Simulation summary

According to AMSET without the carriers' screening of phonons (r2SCAN's bands fitted to HSE06's, with spin-orbit coupling), BaSnI4 (P2/c) has a share of polar phonons in the pure crystal's scattering of electrons at 900 K of 89 %, a ratio of the best axis's peak power factor with electrons at 900 K by AMSET to the worst axis's at that doping of 8.1, a peak power factor with electrons at 900 K by AMSET along the best axis of 1.5 μW/(cm K²), a conductivity with 10¹⁹ electrons per cm³ at 900 K by AMSET of 0.00 S/cm and a mobility with 10¹⁹ electrons per cm³ at 900 K by AMSET of 0.0 cm²/(V s).